Simulation summary

BeMnF4 (I41/amd) | PBE0 | band gap by PBE0 7.52 eV
tetragonal ZnPd(CN)4 (P42/mcm) | PBE0 | band gap by PBE0 6.66 eV